First-principles data

With r2SCAN+U, we obtain for BBaCuO₅Tb (P4bm) a unit cell volume (18 atoms) of 220.3 Å³. Calculations on Mo₂Ta₅ (I4/mmm) with PET-OMAD-S (machine-learned potential) yield a unit cell volume (14 atoms) of 236.4 Å³ and a volume per atom of 16.89 Å³. Calculations on V₂Zr (P6/mmm) with SevenNet-l3i5 (machine-learned potential) (remark: doubtful: it relaxed to a cell whose proportions differ from the given one's by over 8%) yield a volume of the conventional unit cell of 52.11 Å³ and a number of atoms in the cell of 3. Calculations on BaB6 (Pm-3m) with r2SCAN yield a cell volume of 77.70 Å³ and a number of atoms in the cell of 7. With PET-MAD-S 1.6 (machine-learned potential), we obtain for BaGaAlSe4 (P4/nbm) a unit cell volume (14 atoms) of 409.9 Å³. With r2SCAN, we obtain for Cd₄PoSe₃ (I-42m) a unit cell volume (Z = 2) of 495.2 Å³. With r2SCAN+rVV10, we obtain for RbGePo3 (P-1) a unit-cell volume (10 atoms) of 389.4 Å³. Calculations on cerussite (PbCO3) (Pnma) with AM05 yield a unit-cell volume of 272.4 Å³ and a number of atoms in the cell of 20.